Calculated properties

crystal	symmetry	theory	result
Ta2AlYO8	I-4	HSE06 hybrid DFT	volume of the unit cell (Z = 2) 257.4 Å³
Li2Pt3B	P4332	MS2	unit-cell volume 306.5 Å³; number of atoms in the cell 24
Ca2SiTe4	I-42m	r2SCAN meta-GGA	cell volume V (14 atoms) 590.1 Å³
1T-WS2	P-3m1	r2SCAN+rVV10	cell volume (3 atoms) 54.30 Å³
PbNaCs2F6	Fm-3m	r2SCAN+U	conventional cell volume 755.6 Å³; number of formula units Z 4; volume per atom 18.89 Å³
In3Ru	P42/mnm	PET-OMAD-S (machine-learned potential)	cell volume V (16 atoms) 352.1 Å³; volume per atom 22.01 Å³
MoRuAs2	P21/m	r2SCAN meta-GGA	unit cell volume (8 atoms) 126.6 Å³; volume per atom 15.83 Å³
Pd2W	Immm	HSE06 hybrid DFT	unit cell volume 88.16 Å³; number of formula units Z 2; volume per atom 14.69 Å³